DFT results

Formula; Symmetry; Theory; Result
SmCoBi; F-43m, No. 216; r2SCAN; "cell volume 287.3 Å³; number of formula units Z 4"
CaZnSi; C2/m, No. 12; r2SCAN; unit-cell volume (Z = 4) 235.4 Å³
Li4BaSb2; R-3m, No. 166; r2SCAN; "unit cell volume (hexagonal axes) 521.3 Å³; number of atoms in the cell 21; volume per atom 24.82 Å³"
Sr3CaBr6Cl2; C2/m, No. 12; r²SCAN+rVV10; conventional cell volume (24 atoms) 826.6 Å³